DFT results

1. Ca3Ni2Zn4 (space group C2/m): r2SCAN meta-GGA density of states at the Fermi level 0.59 per eV per atom
2. trigonal ThPaNi2As2 (space group P-3m1, trigonal): r2SCAN meta-GGA density of states at the Fermi level 0.73 per eV per atom
3. PtCu6Zn (space group P4/mmm): r2SCAN meta-GGA density of states at the Fermi level 0.28 per eV per atom
4. monoclinic Y5ScS6 (space group C2/m, monoclinic): r2SCAN meta-GGA density of states at the Fermi level 0.46 per eV per atom
5. tetragonal BaMg2PdGa (space group P4/mmm, tetragonal): r2SCAN meta-GGA density of states at the Fermi level 0.31 per eV per atom
6. monoclinic La6Pd2N (space group P2_1/c, monoclinic): r2SCAN meta-GGA density of states at the Fermi level 0.90 per eV per atom
7. orthorhombic BaAu5Si2 (space group Pnma, orthorhombic): r2SCAN meta-GGA density of states at the Fermi level 0.28 per eV per atom
8. tetragonal V4Ga5Al (space group P4/m, tetragonal): r2SCAN meta-GGA density of states at the Fermi level 0.47 per eV per atom
9. CrBe12 (space group I4/mmm): r2SCAN meta-GGA density of states at the Fermi level 0.19 per eV per atom
10. tetragonal HfZr3Zn4 (space group P4/mmm, tetragonal): r2SCAN meta-GGA density of states at the Fermi level 0.17 per eV per atom
11. Ca2CuSi3 (space group Fmmm): r2SCAN meta-GGA density of states at the Fermi level 0.13 per eV per atom
12. Ca2Cu2Sn (space group Immm): r2SCAN meta-GGA density of states at the Fermi level 0.29 per eV per atom